Simulation summary

| formula | space group | theory | E<sub>ad</sub> (intact H<sub>2</sub>, r2SCAN) [eV] |
|---|---|---|---|
| Ba<sub>2</sub>ZnS<sub>3</sub>(013) surface | Pnma | r²SCAN | -0.09 |
| KW<sub>3</sub>Te<sub>3</sub>(10-10) surface | P6<sub>3</sub>/m | r²SCAN | -0.08 |